Compound	Symmetry	Method	Remark	Result
SrPbHfTiO₆	Pmmm	DFT (PBEsol)	-	cell volume 128.7 Å³; number of formula units Z 1
CaAgAs	P-62m	r2SCAN meta-GGA	-	cell volume 192.0 Å³; number of formula units Z 3
delta′-NbN	-	BLYP	-	cell volume (4 atoms) 44.58 Å³
CsNaNbOF₅	Pbcn	r2SCAN meta-GGA	-	cell volume (Z = 8) 1238 Å³; volume per atom 17.19 Å³
MgPd14Pt	P4/mmm	r2SCAN meta-GGA	-	cell volume 240.0 Å³; number of formula units Z 1; volume per atom 15.00 Å³
LiMgOF	P4/nmm	r2SCAN meta-GGA	-	cell volume (Z = 4) 140.2 Å³; volume per atom 8.760 Å³
LaNiBN	P4/nmm	r2SCAN meta-GGA	-	cell volume 103.8 Å³; number of formula units Z 2
Ta₃Mo	Fm-3m	PET-OMAD-S (machine-learned potential)	-	cell volume (Z = 4) 271.0 Å³
LiAgGaAlO₄	Pc	HSE06 hybrid DFT	-	cell volume (16 atoms) 191.7 Å³
ThMg2Si2	P4/mmm	r2SCAN meta-GGA	-	cell volume 103.5 Å³; number of formula units Z 1
Tl2ZnGeS4	I-42m	DFT (PBEsol)	-	cell volume (16 atoms) 366.0 Å³
ThPdGa5	P4/mmm	r2SCAN meta-GGA	-	cell volume (7 atoms) 136.6 Å³
AlSbO₄	P2/c	DFT (PBEsol)	-	cell volume 120.8 Å³; number of atoms in the cell 12
Al₃PAsSb	P3m1	r2SCAN meta-GGA	-	cell volume 144.7 Å³; number of atoms in the cell 6; volume per atom 24.12 Å³
TiAl	P-6m2	PET-OMat-S (machine-learned potential)	-	cell volume 33.24 Å³; number of formula units Z 1
Pt₆Ga₂Al₇	R-3	DFT-LDA	-	cell volume (hexagonal axes, Z = 3) 702.0 Å³; volume per atom 15.60 Å³
zinc-blende Si₀.₅Ge₀.₅	-	DFT (PBE)	-	cell volume 176.9 Å³; number of atoms in the cell 8
MoNi₇	Fm-3m	DFT (PBEsol)	-	cell volume 350.5 Å³; number of atoms in the cell 32
SrCa5Ge2O2	I4/mmm	MACE-MPA-0 (machine-learned potential)	-	cell volume 449.4 Å³; number of formula units Z 2
Mn₃Ge	Pm-3n	TM	doubtful	cell volume (8 atoms) 91.89 Å³
Sr₂Cd₃O₅	Cmmm	r2SCAN meta-GGA	-	cell volume (Z = 2) 318.3 Å³
BiIn₂TiTe₆	Cm	rev-vdW-DF2	-	cell volume (20 atoms) 624.0 Å³; volume per atom 31.20 Å³
tetragonal SrZrO₃	-	vdW-DF3-opt1	-	cell volume 275.5 Å³; number of atoms in the cell 20
AgAlZr₂O₆	Pmm2	SevenNet-l3i5+D3(BJ) (machine-learned potential)	-	cell volume (Z = 1) 134.8 Å³
HfTaNb2N4	P2/m	DFT-LDA	-	cell volume 84.12 Å³; number of atoms in the cell 8; volume per atom 10.51 Å³
VRh₃Ga₂	P4/mmm	mBEEF	-	cell volume 80.17 Å³; number of atoms in the cell 6; volume per atom 13.36 Å³
La3Ce	Pm-3m	DFT (PBEsol)	-	cell volume 123.7 Å³; number of atoms in the cell 4
CdZn3O4	R3m	r2SCAN+D3(BJ)-ATM	-	cell volume (hexagonal axes) 304.7 Å³; number of atoms in the cell 24; volume per atom 12.70 Å³
Li₂TiO₃	C2/c	MACE-MPA-0 (machine-learned potential)	-	cell volume (Z = 4) 215.3 Å³
Mg₂CdZnSe₄	I-42m	LC-ωPBE	-	cell volume 403.0 Å³; number of formula units Z 2
Y₂Mg₃P₄	P-3m1	r2SCAN+rVV10	-	cell volume (18 atoms) 397.8 Å³
Pb5SSe3Te	R3m	PET-OMat-S (machine-learned potential)	-	cell volume (hexagonal axes) 912.9 Å³; number of formula units Z 3